Calculated properties

Calculations on ordered Mg$_{0.5}$Hg$_{0.5}$Se in P2$_{1}$/m, monoclinic with r²SCAN+rVV10 shifted to the HSE06 gap yield a refractive index at 589 nm (along b) of 2.50, a refractive index at 589 nm (at 20° from a) of 3.18 and a refractive index at 589 nm (at 18° from c) of 3.85.